| compound | symmetry | theory | remark | result |
|---|---|---|---|---|
| Be1 Mg1 P4 Sn2 | I4̄, #82 | DFT-r2SCAN | - | total spin moment 0.00 μB per formula unit |
| LaAu7Zn5 | Imm2 | DFT-r2SCAN | - | total magnetic moment 0.00 μB per formula unit |
| Cs1 I6 Np1 | R3̄m, #166 | r²SCAN+U | - | net magnetisation 0.00 μB per formula unit |
| As2 Ba1 Co6 | P4/mmm, #123 | BEEF-vdW | another spin order may be lower | total spin moment per formula unit 8.72 μB |
| Al3 B8 Sc1 | P6/mmm, #191 | DFT-r2SCAN | - | net magnetic moment 0.00 μB per formula unit |
| Al1 Co6 Mn5 | Cmmm, #65 | DFT-r2SCAN | - | net magnetic moment 20.02 μB/formula unit |
| NbMn2P12 | C2/c | r²SCAN+rVV10 | - | magnetic moment 0.00 μB/formula unit |
| Ac2 Mg1 O4 | Cmce, #64 | DFT-PBEsol | - | magnetic moment per formula unit 0.00 μB |
| Fe5PdNi6 | Immm | WC | another spin order may be lower | net magnetic moment 17.73 μB per formula unit |
| Ac2 Co1 Mn1 O6 | C2/m, #12 | PBE+U | - | total spin moment 6.0 μB/formula unit |
| Zr2CTe | P63/mmc | DFT-r2SCAN | - | total spin moment per formula unit 0.00 μB |
| Fe1 Rb1 Te2 | C2/c, #15 | GAM | - | magnetic moment per formula unit 0.00 μB |
| CdI2-type CoBr₂ | - | vdW-DF2 | in its own antiferromagnetic order | net moment 0.00 μB/formula unit |
| Ta4Co3 | P6/mmm | r²SCAN+rVV10 | - | magnetic moment per formula unit 0.00 μB |
| CoGaCr2O6 | R3 | r²SCAN+U | - | magnetic moment 6.0 μB per formula unit |
| O5 Pu2 Se2 Ti2 | I4/mmm, #139 | DFT-r2SCAN | - | magnetic moment 10.00 μB per formula unit |